DFT results

Pm-3m BaNbO3(111) on Fm-3m PrH2(111) by r2SCAN+rVV10 -> W_sep 1.39 J/m², closest atomic contact across the interface 1.88 Å, contact potential difference Φ(BaNbO₃) − Φ(PrH₂) 1.17 eV